{"compound": "zinc blende cadmium sulfide", "space_group": "F-43m, No. 216", "method": "r2SCAN", "volume of the conventional unit cell [Å³]": 203.7, "number of formula units Z": 4}
{"compound": "ordered Mg₀.₇₅Zn₀.₂₅Te", "space_group": "P-43m, No. 215", "method": "PBE+D3", "volume of the unit cell (8 atoms) [Å³]": 260.7}
{"compound": "BaMg₂As₂ (barium magnesium arsenide)", "space_group": "I4/mmm, No. 139", "method": "MS2", "volume of the unit cell [Å³]": 255.3, "number of formula units Z": 2}
{"compound": "CuMgMo₂N₃ (copper magnesium molybdenum nitride)", "space_group": "P2/m, No. 10", "method": "r2SCAN", "volume of the unit cell [Å³]": 709.8, "number of atoms in the cell": 70, "volume per atom [Å³]": 10.14}
{"compound": "intermetallic TiMo₂", "space_group": "I4/mmm, No. 139", "method": "EAM (force field)", "unit cell volume (6 atoms) [Å³]": 96.47, "volume per atom [Å³]": 16.08}
{"compound": "intermetallic Mg₂Sc₂Pt₃", "space_group": "R-3m, No. 166", "method": "PET-OMAD-S (machine-learned potential)", "volume of the conventional unit cell (hexagonal axes) [Å³]": 383.4, "number of formula units Z": 3}
{"compound": "Mg4TeSe3", "space_group": "R3m", "method": "PBEsol", "volume of the unit cell (hexagonal axes) [Å³]": 668.1, "number of formula units Z": 3}
{"compound": "Cd₆Te₂S₃Se", "space_group": "Cm, No. 8", "method": "vdW-DF", "conventional cell volume [Å³]": 765.2, "number of atoms in the cell": 24, "volume per atom [Å³]": 31.88}
{"compound": "RbK₂H₂F", "space_group": "I4/mmm, No. 139", "method": "TM", "volume of the unit cell [Å³]": 261.6, "number of atoms in the cell": 12}
{"compound": "intermetallic NiAuAl₂", "space_group": "R3m, No. 160", "method": "HSE06", "unit cell volume (hexagonal axes, Z = 3) [Å³]": 178.4}
{"compound": "mercury", "space_group": "P6/mmm, No. 191", "method": "LDA", "unit cell volume [Å³]": 68.27, "number of atoms in the cell": 3}
{"compound": "intermetallic BaMg₆Zn₄", "space_group": "P-6m2, No. 187", "method": "r2SCAN", "cell volume [Å³]": 240.0, "number of formula units Z": 1}
{"compound": "Ca4AsSeSCl", "space_group": "I-4m2", "method": "MACE-MPA-0 (machine-learned potential)", "volume of the unit cell [Å³]": 411.3, "number of atoms in the cell": 16}
{"compound": "ordered Ag₂Te₀.₅Se₂.₅", "space_group": "I4/m, No. 87", "method": "BEEF-vdW", "cell volume (20 atoms) [Å³]": 464.4, "volume per atom [Å³]": 23.22}
{"compound": "EuSiO3", "space_group": "Cmc21", "method": "r2SCAN", "volume of the unit cell (Z = 4) [Å³]": 289.2}
{"compound": "thortveitite-type indium germanate", "method": "SevenNet-l3i5+D3(BJ) (machine-learned potential)", "cell volume V (Z = 2) [Å³]": 291.7, "volume per atom [Å³]": 13.26}
{"compound": "Tl₂PdF₃Br", "space_group": "Amm2, No. 38", "method": "PBEsol", "unit cell volume (14 atoms) [Å³]": 305.7}
{"compound": "Na₄IrO₅ (sodium iridium oxide)", "space_group": "I4, No. 79", "method": "r2SCAN", "unit cell volume [Å³]": 245.0, "number of atoms in the cell": 20}
{"compound": "Ca₆Pb₂NF", "space_group": "Fm-3m, No. 225", "method": "mBEEF", "conventional cell volume (40 atoms) [Å³]": 983.2, "volume per atom [Å³]": 24.58}
{"compound": "NaLiB₂O₃F₂", "space_group": "R32, No. 155", "method": "r2SCAN", "unit cell volume (hexagonal axes, Z = 3) [Å³]": 243.8, "volume per atom [Å³]": 9.030}
{"compound": "BeZn₄SeTe₄", "space_group": "R3m, No. 160", "method": "r2SCAN", "volume of the conventional unit cell (hexagonal axes) [Å³]": 786.4, "number of formula units Z": 3, "volume per atom [Å³]": 26.21}
{"compound": "intermetallic ZrPt₂Ni", "space_group": "P4/mmm, No. 123", "method": "HSE06", "volume of the unit cell [Å³]": 60.37, "number of atoms in the cell": 4}
{"compound": "Co₂PtSi₄ (cobalt platinum silicide)", "space_group": "R-3m, No. 166", "method": "r2SCAN", "unit cell volume (hexagonal axes, Z = 3) [Å³]": 279.5}
{"compound": "Al3In3Ga2P2As6", "space_group": "Pm", "method": "PBE", "unit cell volume [Å³]": 405.7, "number of atoms in the cell": 16}
{"compound": "cadmium thiogallate", "space_group": "Fd-3m, No. 227", "method": "r2SCAN", "volume of the conventional unit cell (56 atoms) [Å³]": 1132, "volume per atom [Å³]": 20.21}
{"compound": "Ba₂ScWO₅N", "space_group": "I4mm, No. 107", "method": "r2SCAN", "unit-cell volume [Å³]": 280.0, "number of atoms in the cell": 20}
{"compound": "wurtzite zinc telluride", "method": "optB88-vdW", "unit cell volume [Å³]": 117.4, "number of atoms in the cell": 4, "volume per atom [Å³]": 29.35}
{"compound": "AlTi4N3", "space_group": "P63/mmc", "method": "r2SCAN+D3", "conventional cell volume (Z = 2) [Å³]": 177.3}
{"compound": "cubic zinc sulfide", "method": "PBEsol", "cell volume (8 atoms) [Å³]": 153.9}
{"compound": "CuScW₂O₈ (copper scandium tungsten oxide)", "space_group": "C2/m, No. 12", "method": "r2SCAN", "cell volume (24 atoms) [Å³]": 589.0}
{"compound": "intermetallic Hf₂ZnGa₅", "space_group": "Cmmm, No. 65", "method": "LDA", "cell volume V (Z = 2) [Å³]": 257.7}
{"compound": "NH₄NaLi₂Lu₂Be₂ScF₁₇", "space_group": "R3, No. 146", "method": "r2SCAN", "unit cell volume (hexagonal axes) [Å³]": 953.1, "number of formula units Z": 3, "volume per atom [Å³]": 10.59}